Q: What does OFR2 give for Co4Zn intermetallic (space group I4/m)?
A: The net moment is 6.40 μB/formula unit.

Task: estimate the DFT (r2SCAN) result for Y5AlSn2 intermetallic (space group Cmcm).
Answer: total magnetic moment per formula unit 0.00 μ_B

Q: What does HSEsol give for PuAl3 intermetallic (space group Pm-3m)?
A: The total magnetic moment per formula unit is 0.00 μB.

Q: What does DFT (r2SCAN) give for CePd2Al3In5 intermetallic (space group Cm) (remark: another spin order may be lower)?
A: The magnetic moment per formula unit is 1.10 μB.

Task: estimate the HSEsol result for LaFe intermetallic (space group R-3m) (remark: doubtful: the result may owe much to the strain of another method's geometry; other calculations of this phase find no net moment).
Answer: total magnetic moment per formula unit 2.22 μB

Q: What does r²SCAN+rVV10 give for Rh3Zn5 intermetallic (space group Im-3m)?
A: The total magnetic moment per formula unit is 0.00 μ_B.

Task: estimate the DFT (r2SCAN) result for Bi7Zn16GaV8O48 (space group P1).
Answer: total spin moment 0.00 μB/formula unit

Q: What does r²SCAN+U give for MnSnF6 (space group R-3)?
A: The total magnetic moment is 0.00 μB per formula unit.

Q: What does DFT-PBEsol give for lithium copper antimonide (LiCu4Sb) (space group F-43m)?
A: The magnetic moment per formula unit is 0.00 μB.

Task: estimate the r²SCAN+U+rVV10 result for Ba2CoBr6 (space group P21/c).
Answer: magnetic moment 0.00 μB per formula unit

Q: What does r²SCAN+U give for radium manganese molybdenum oxide (Ra2MnMoO6) (space group Fm-3m)?
A: The total magnetic moment is 0.00 μB per formula unit.

Task: estimate the DFT-PBE result for Nb6Ni7 intermetallic (space group R-3m).
Answer: total magnetic moment 0.00 μB per formula unit

Task: estimate the r²SCAN+rVV10 result for AlSeCl (space group P21/c).
Answer: net magnetic moment 0.00 μB/formula unit

Task: estimate the DFT-PBEsol result for scandium iridium silicide (Sc4Ir7Si6) (space group Im-3m).
Answer: net magnetic moment 0.00 μB per formula unit

Q: What does MS2 give for scandium vanadium niobium oxide (ScVNb2O8) (space group C222) (remark: another spin order may be lower)?
A: The magnetic moment is 1.94 μB per formula unit.

Q: What does hybrid DFT (HSE06) give for PdGe2O6 (space group P-31m)?
A: The magnetic moment is 0.00 μB per formula unit.

Q: What does DFT (r2SCAN) give for tantalum osmium boride (Ta2Os6B) (space group Fm-3m)?
A: The total magnetic moment per formula unit is 0.00 μB.

Q: What does PBE+U give for LiPtNiF6 (space group P42nm) (remark: another spin order may be lower)?
A: The total magnetic moment is 1.00 μB per formula unit.

Task: estimate the DFT (r2SCAN) result for Mg2Si5N8 (space group Pmn21).
Answer: magnetic moment 0.00 μB per formula unit

Task: estimate the DFT (r2SCAN) result for InSi3C3N (space group Pm).
Answer: total spin moment 0.00 μB/formula unit

Q: What does DFT-PBEsol give for Nb3Co3Ni5 intermetallic (space group Cm)?
A: The net magnetic moment is 0.00 μB/formula unit.

Q: What does DFT (r2SCAN) give for MoGeSi (space group I4mm)?
A: The magnetic moment is 0.00 μB/formula unit.

Q: What does r²SCAN+U+rVV10 give for SrCrO2 (space group Cmcm)?
A: The total magnetic moment is 0.00 μB/formula unit.

Task: estimate the rev-vdW-DF2 result for WReS4 (space group P-6m2).
Answer: total magnetic moment 0.49 μB per formula unit

Q: What does PBE+U give for potassium sodium cobalt oxide (KNa7Co2O6) (space group C2/m)?
A: The net moment per formula unit is 0.00 μB.

Task: estimate the DFT-PBEsol result for lithium titanium ruthenium germanide (LiTiRuGe) (space group F-43m).
Answer: total spin moment 0.00 μB/formula unit

Q: What does DFT-PBE give for AlReO4 (space group C2/m)?
A: The total magnetic moment is 0.00 μB/formula unit.

Q: What does DFT (r2SCAN) give for LiSrCaMg2ScN4 (space group P21/m)?
A: The total magnetic moment is 0.00 μB per formula unit.

Q: What does DFT (r2SCAN) give for Ti4AsTe5 (space group C2/m)?
A: The total spin moment per formula unit is 0.00 μB.

Task: estimate the DFT-PBE result for HgCoOSe (space group P3m1) (remark: not the ground state).
Answer: total spin moment 2.15 μB/formula unit

Q: What does DFT (r2SCAN) give for double perovskite strontium cobalt tungstate (space group I4/m) (remark: another spin order may be lower)?
A: The magnetic moment is 3.0 μB/formula unit.

Task: estimate the DFT-PBEsol result for Ni2Cu3Ag3Al2 (space group Pm).
Answer: total spin moment per formula unit 0.33 μB